First-principles data

1. Gd2MoO2 in I4/mmm, -1% axial strain in the [001] direction: DFT-PBEsol net moment 3.6 μB/atom
2. Ti4Zn2N in Fd-3m: DFT-r2SCAN energy of formation -0.7 eV/atom